When defect chalcopyrite HgIn2Te4 is calculated with r2SCAN and r2SCAN+rVV10, the highest polar LO phonon frequency is 184 cm-1.
We ran r2SCAN meta-GGA on Nd2O2S (neodymium oxysulphide) (P-3m1, #164) and found that its highest polar LO phonon frequency is 533 cm-1.